{"formula": "Sc5SeO4", "sg": "R-3m", "xc": "hybrid DFT (HSE06)", "conventional cell volume (hexagonal axes, Z = 3) [Å³]": 376.3, "volume per atom [Å³]": 12.54}
{"formula": "Ta₂WZn₂", "sg": "I4/mmm, No. 139", "xc": "DFT (r2SCAN)", "conventional cell volume [Å³]": 162.2, "number of atoms in the cell": 10}
{"formula": "ordered Cd₀.₅Mg₀.₅S₀.₅Se₀.₅", "sg": "Pmm2, No. 25", "xc": "MACE-MPA-0 (machine-learned potential)", "conventional cell volume [Å³]": 106.7, "number of atoms in the cell": 4, "volume per atom [Å³]": 26.66}
{"formula": "K8Bi3Ta5O24", "sg": "C2/m", "xc": "hybrid DFT (HSE06)", "conventional cell volume (80 atoms) [Å³]": 1226}
{"formula": "TiNi₃Li₂", "sg": "P4/mmm, No. 123", "xc": "DFT-PBEsol", "conventional cell volume (Z = 1) [Å³]": 69.41}
{"formula": "SrGaTaSe₅", "sg": "C2/c, No. 15", "xc": "SevenNet-l3i5 (machine-learned potential)", "conventional cell volume [Å³]": 879.8, "number of atoms in the cell": 32}
{"formula": "Al₅N₃P₂", "sg": "R3̄m, No. 166", "xc": "hybrid DFT (HSE06)", "conventional cell volume (hexagonal axes, 30 atoms) [Å³]": 325.3}
{"formula": "Fe₃Se₄Br", "sg": "Pmn2₁, No. 31", "xc": "r2SCAN+rVV10", "conventional cell volume [Å³]": 365.3, "number of formula units Z": 2}
{"formula": "SrSc5As5S", "sg": "P4/mmm", "xc": "DFT (r2SCAN)", "conventional cell volume [Å³]": 260.4, "number of formula units Z": 1}
{"formula": "Mo₃CrB₄", "sg": "Imm2, No. 44", "xc": "DFT (r2SCAN)", "conventional cell volume [Å³]": 158.6, "number of atoms in the cell": 16}
{"formula": "NaHAt", "sg": "P1̄, No. 2", "xc": "r2SCAN+rVV10", "conventional cell volume [Å³]": 177.7, "number of atoms in the cell": 6, "volume per atom [Å³]": 29.62}
{"formula": "fcc Fe", "sg": "Fm-3m", "xc": "MACE-MPA-0 (machine-learned potential)", "conventional cell volume (4 atoms) [Å³]": 41.17}
{"formula": "TaMoNiAl", "sg": "F4̄3m, No. 216", "xc": "DFT (LDA)", "conventional cell volume [Å³]": 225.2, "number of formula units Z": 4}
{"formula": "SrLaMg₁₀", "sg": "Pmmm, No. 47", "xc": "DFT (r2SCAN)", "conventional cell volume (12 atoms) [Å³]": 324.8}
{"formula": "CrTi₃Se₆S₂", "sg": "Cm, No. 8", "xc": "r2SCAN+rVV10", "conventional cell volume [Å³]": 501.4, "number of formula units Z": 2}
{"formula": "V₃F₈", "sg": "C2/m, No. 12", "xc": "r2SCAN+U", "conventional cell volume (22 atoms) [Å³]": 282.7}
{"formula": "MnAlSi", "sg": "P4/nmm", "xc": "DFT (r2SCAN)", "conventional cell volume [Å³]": 71.52, "number of atoms in the cell": 6}
{"formula": "MnGa₆", "sg": "Cmcm, No. 63", "xc": "MACE-MPA-0 (machine-learned potential)", "conventional cell volume [Å³]": 465.1, "number of atoms in the cell": 28}
{"formula": "Mg₃Cd₂HgS₆", "sg": "P3m1, No. 156", "xc": "PET-OMat-S (machine-learned potential)", "conventional cell volume (12 atoms) [Å³]": 297.0}
{"formula": "Rb2Ni3S4", "sg": "Fmmm", "xc": "DFT-PBE", "conventional cell volume [Å³]": 841.0, "number of atoms in the cell": 36}
{"formula": "BaCuAs₂", "sg": "Cmcm, No. 63", "xc": "r2SCAN+rVV10", "conventional cell volume [Å³]": 359.5, "number of formula units Z": 4}
{"formula": "Ba₂ZnTeO₆", "sg": "Fm3̄m, No. 225", "xc": "DFT (r2SCAN)", "conventional cell volume (Z = 4) [Å³]": 540.8}
{"formula": "KYIn₂Cl₆", "sg": "R3, No. 146", "xc": "r2SCAN+rVV10", "remark": "doubtful: it relaxed to a cell whose proportions differ from the given one's by over 8%", "conventional cell volume (hexagonal axes, Z = 3) [Å³]": 919.1}
{"formula": "ordered In₀.₄Ga₀.₄Al₀.₂As", "sg": "R3m, No. 160", "xc": "DFT-PBEsol", "conventional cell volume (hexagonal axes, 30 atoms) [Å³]": 745.9}